| Formula | Symmetry | System | Functional | Average volume per atom [Å³ per atom] |
|---|---|---|---|---|
| CoNi<sub>6</sub>Si<sub>7</sub> | P4/mmm, tetragonal | biaxially strained by -1.5% in the (100) plane | DFT-r2SCAN | 10.8 |
| Np<sub>2</sub>Cs<sub>3</sub>OCl<sub>10</sub> | C2/m, monoclinic | - | r²SCAN+U | 34.8 |
| IrCdRbBr<sub>6</sub> | P312, trigonal | - | MACE-MPA-0+D3(BJ) (machine-learned potential) | 34.6 |
| Ti3B | Cmcm | - | DFT-r2SCAN | 14.2 |